Computed values

- tetragonal Cu$_2$MgSiS$_4$ (I$\bar{4}$2m, No. 121), substitutional aluminum impurity at the silicon site: r2SCAN with HSE06 band edges number of unpaired electrons (q = 0) 1, number of unpaired electrons (q = -1) 0.00
- tetragonal intermetallic CoPd$_2$Pt$_5$ (I4/mmm, No. 139): PBEsol room-temperature resistivity 35.0 μΩ cm
- trigonal Hf$_2$(CN$_2$)N$_2$ (P$\bar{3}$m1, No. 164): r2SCAN+SOC SOC-induced valence-band spin splitting 0.00 meV, valence-band spin-splitting strength α$_v$ 0.00 eV Å, conduction band spin-splitting energy 0.00 meV, conduction-band spin-splitting constant α 0.00 eV Å
- LaNiF5 (C2/c): r2SCAN+U formation energy relative to the convex hull 108 meV/atom, mass density 4.35 g cm⁻³
- Sr2Zn2As3 (C2/m), Sn on As's site, site 4i at 0.43 0 0.38: r2SCAN with HSE06 band edges (0/1+) level relative to the valence band maximum 0.15 eV, (0/1+) level's depth below the conduction band minimum 0.50 eV, (1-/0) level relative to the valence band maximum 0.54 eV, (1-/0) level's depth below the conduction band minimum 0.12 eV
- trigonal intermetallic Li$_3$TbBi$_2$ (P$\bar{3}$m1, No. 164), electron carriers: r2SCAN+SOC (remark: The undoped crystal's own electrons and holes change the coefficient by 10 μV/K or more up to 10²¹ per cm³ at 300 K, up to 10²¹ at 600 K and up to 10²¹ at 900 K, and the second set's often at heavier doping and lower temperature too. Those values hang on the overlap, and on giving electrons and holes the same relaxation time. r2SCAN can close a real gap. In the DFT code and without spin-orbit coupling, HSE06 gives these bands a gap of 0.02 eV) peak thermoelectric power factor per relaxation time at 300 K 10 ×10¹⁰ W/(m K² s), peak thermoelectric power factor per relaxation time at 600 K 30 ×10¹⁰ W/(m K² s), peak thermoelectric power factor per relaxation time at 900 K 47 ×10¹⁰ W/(m K² s)
- hexagonal Hf$_6$BBi$_2$ (P$\bar{6}$2m, No. 189): r²SCAN V$_{zz}$(B) -0.95 ×10²¹ V/m², EFG asymmetry (B) 0.00, unsigned quadrupole coupling constant (QCC) of B 0.932 MHz, highest NQR transition frequency for B 0.466 MHz, V$_{zz}$(Bi) -3.51 ×10²¹ V/m², EFG asymmetry (Bi) 0.00
- Co–Hf–Nb–Si metallic glass (60 at.% Co, 19 at.% Hf, 16 at.% Nb and 5 at.% Si): r²SCAN (remark: a learned potential made the glass) constant-volume specific heat (harmonic approximation, 500 K) 0.285 J g⁻¹ K⁻¹, constant-volume specific heat (harmonic approximation, 600 K) 0.287 J g⁻¹ K⁻¹